Calculated properties

1. glassy Ga<sub>2</sub>O<sub>3</sub>, missing gallium atom, mean of the individual site values: hybrid DFT (HSE06) (remark: this method missed its lab check; a learned potential made the glass; only 2 of 6 sites gave a value) unrelaxed charge transition level from E<sub>VBM</sub>, -2 → -1 in the -2 geometry 0.38 eV, vertical defect level below E<sub>c</sub>, charge state -2 to -1 3.38 eV
2. TiCo6Si6 [P6/mmm]: DFT (r2SCAN) perceptual lightness L* 70, color coordinate a* 2, yellowness (b*) -1, CIE 1976 a,b chroma 3
3. P42/mnm SnO2(100) on Fd-3m Si(111), fit 3: r²SCAN+rVV10 with HSE06 band edges valence band step from the substrate to the film -2.75 eV, conduction band step from the substrate to the film -1.01 eV
4. Ca<sub>5</sub>PbSe<sub>6</sub> [#12]: r²SCAN+rVV10 formation enthalpy -2.05 eV per atom
5. TiCdAl<sub>38</sub>Sb<sub>40</sub> [#160]: r²SCAN+rVV10 formation enthalpy -0.21 eV per atom
6. lithium nitridoferrate(III) (Li<sub>3</sub>FeN<sub>2</sub>) [#72]: DFT (r2SCAN) electron density-of-states effective mass 7.4 m_0, effective density of states at the conduction band edge at 300 K 5.1e+20 cm⁻³, gap to the next-higher conduction band in the same spin channel 0.05 eV, hole effective mass m<sub>p</sub>* 3.9 m_0, effective hole mass for density of states calculations 8.8 m_0, effective density of states in the valence band at 300 K 6.5e+20 cm⁻³
7. skutterudite RuSb<sub>3</sub>: DFT (r2SCAN) density 7.63 g/cm^3, formation energy with respect to competing phases 69 meV atom⁻¹, cohesive energy per atom 3.63 eV per atom, electronic density of states at the Fermi level N(E<sub>F</sub>) 1.04 per eV per atom
8. SrTaH7 [P21/m], at 3 GPa: DFT (r2SCAN) (remark: doubtful: two programs disagree under PBEsol) conduction-band effective mass 1.98 m_0
9. MgHfN<sub>2</sub> [#62]: DFT (r2SCAN) Mg phonon band center 318 cm^-1, Hf phonon band center 167 cm^-1, N phonon band center 523 cm^-1
10. K2Te2 [P-62m]: r²SCAN+rVV10 maximum phonon frequency 184 cm^-1, centroid of the phonon DOS 90 cm^-1, Debye temperature θ<sub>D</sub> from the average phonon frequency 172 K, widest gap in the phonon density of states 21 cm^-1, E<sub>ZPE</sub> 16.7 meV atom⁻¹, constant-volume specific heat capacity at 298 K 0.294 J/(g K)
11. AuRhO<sub>2</sub> [#194]: DFT (r2SCAN) ratio of bulk modulus to shear modulus 3.70, compressional wave velocity 4.87 km/s, shear wave velocity 2.17 km/s, average elastic wave velocity v<sub>m</sub> 2.45 km/s, Debye temperature 312 K, minimum lattice thermal conductivity κ<sub>min</sub> 0.94 W m⁻¹ K⁻¹
12. Sr3BiMn2Ti2O12 [C2/m]: r²SCAN+U electron m* at 3° relative to [10−1] 1.3 m_0, effective mass of electrons along the crystallographic b axis 4.7 m_0, electron m* at 3° relative to [101] 7.5 m_0
13. CuCr2O7·2H2O [P21/c]: hybrid DFT (HSE06) computed E<sub>g</sub> 3.44 eV
14. Ti<sub>2</sub>AlN on CdSe(0001): r²SCAN with HSE06 band edges (remark: this method failed a lab check: a barrier's change between two contacts on one III–V crystal; this method failed a lab check: a barrier's change between two nitrides or other such compounds on Si or Ge) Schottky barrier Φ<sub>n</sub> -0.720 eV, Schottky barrier Φ<sub>p</sub> 2.13 eV
15. CaPdIn<sub>5</sub> [#123]: DFT (r2SCAN) (remark: metallic, and in good metals electrons carry most of the heat) κ<sub>e</sub> (Wiedemann–Franz, 300 K) 54 W m⁻¹ K⁻¹, ratio of bulk modulus to shear modulus 2.14, compressional wave velocity 3.60 km/s, shear wave velocity 1.93 km/s, average elastic wave velocity v<sub>m</sub> 2.16 km/s, Debye temperature 223 K, minimum lattice thermal conductivity κ<sub>min</sub> 0.50 W m⁻¹ K⁻¹
16. PtFeP2 [P21/m]: DFT (r2SCAN) net spin moment 0.12 μB/atom
17. BaAgVTe<sub>3</sub> [#11]: hybrid DFT (HSE06) computed direct band gap 0.75 eV
18. CaGeN(010) surface [#12]: DFT (r2SCAN) work function Φ 4.26 eV
19. Hf<sub>2</sub>Ni<sub>2</sub>Cu [#71]: DFT (r2SCAN) incompressibility 166 GPa
20. Cs2SeF4Cl2 [I4/m]: SG4 average high-frequency dielectric constant 2.404, long-wavelength refractive index n<sub>∞</sub> averaged over polarisation directions 1.550, signed birefringence (n<sub>ε</sub> − n<sub>ω</sub>) 0.163
21. CoInZrSe3 [Cmcm]: DFT (r2SCAN) formation enthalpy -0.91 eV per atom
22. Ag<sub>2</sub>SiSe<sub>3</sub> [#9]: r²SCAN+rVV10 ratio of bulk modulus to shear modulus 2.33, compressional wave velocity 3.33 km/s, shear wave velocity 1.74 km/s, average elastic wave velocity v<sub>m</sub> 1.95 km/s, Debye temperature 204 K, minimum lattice thermal conductivity κ<sub>min</sub> 0.47 W m⁻¹ K⁻¹
23. W2SeS3 [P-6m2], S vacancy, site 2g at 0 0 0.31: r²SCAN+rVV10 with HSE06 band edges number of unpaired electrons in the 0 charge state 0.00, number of unpaired electrons in the -1 charge state 1, number of unpaired electrons in the -2 charge state 0.00
24. fluorite-type strontium dichloride [#225]: revTPSS (remark: without LO-TO splitting) highest Γ-point phonon frequency 176 cm^-1
25. Cr<sub>2</sub>MnRuN [#38]: DFT (r2SCAN) bare plasma frequency ω<sub>pl</sub> 2.90 eV, v<sub>F</sub>,rms 2.60 ×10⁵ m/s, ρ<sub>0λ</sub> product 16.2 ×10⁻¹⁶ Ω m², ω<sub>p</sub>,min 2.28 eV, maximum Drude plasma frequency 3.37 eV, figure of merit ρλ along the optimal transport axis 13.0 ×10⁻¹⁶ Ω m²
26. Na4PbO4 [P-1], at 300 K: DFT (r2SCAN) κ<sub>lat</sub> (a axis) 2.4 W m⁻¹ K⁻¹, lattice contribution to the b-axis thermal conductivity 2.5 W m⁻¹ K⁻¹, κ<sub>L</sub>,c 2.2 W m⁻¹ K⁻¹
27. Y<sub>3</sub>AsTe<sub>2</sub> [#164]: r²SCAN+rVV10 real part of the relative permittivity at 633 nm 3.0, ε<sub>2</sub> at 633 nm 2.2
28. rocksaline MgMoN<sub>2</sub>: AK13 computed E<sub>g</sub> 0.87 eV
29. PtAg<sub>5</sub>Zn<sub>6</sub> [#71]: DFT (r2SCAN) V/N 15.3 Å³/atom
30. MgAu<sub>6</sub>Zn<sub>5</sub> [#71]: DFT (r2SCAN) Au 5d partial density of states at the Fermi level per eV per Au atom 0.049, Zn 3d partial density of states at the Fermi level per eV per Zn atom 0.005
31. MgZn<sub>2</sub>Te<sub>3</sub> [#115]: DFT (LDA) (remark: doubtful: it includes the strain energy of another functional's geometry) formation enthalpy -0.52 eV per atom
32. RaCm<sub>2</sub>F<sub>8</sub> [#12]: DFT (r2SCAN) formation enthalpy -4.23 eV per atom